Calculations on NiZnNI (No. 160) with DFT (PBE) yield a volume of the conventional unit cell (hexagonal axes, Z = 3) of 213.4 Å³ and a volume per atom of 17.78 Å³.